DFT results

rhombohedral Ti5V2 (No. 166); PET-OMat-S (machine-learned potential); incompressibility 110 GPa
cubic Y4Ir3 (No. 220); r2SCAN meta-GGA; incompressibility 101 GPa
triclinic Na2LiP3O9·4H2O (No. 2); r2SCAN meta-GGA; incompressibility 31 GPa
V6Fe7 (R-3m); r2SCAN meta-GGA; incompressibility 156 GPa
rhombohedral Ba3Pt7In2 (No. 166); r2SCAN meta-GGA; incompressibility 104 GPa
Th2SbON (I-4m2); r2SCAN meta-GGA; incompressibility 104 GPa
KNiRhCl6 (P-31c); PET-OMat-S (machine-learned potential); incompressibility 22 GPa
tetragonal Ti5FeZn4 (No. 123); r2SCAN meta-GGA; incompressibility 121 GPa
triclinic BaMgZn2F8 (No. 2); r2SCAN meta-GGA; incompressibility 55 GPa
monoclinic CaTa2O6 (No. 12); r2SCAN meta-GGA; incompressibility 108 GPa
orthorhombic NbV2Rh (No. 40); r2SCAN meta-GGA; incompressibility 223 GPa
orthorhombic ScTaC (No. 59); r2SCAN meta-GGA; incompressibility 135 GPa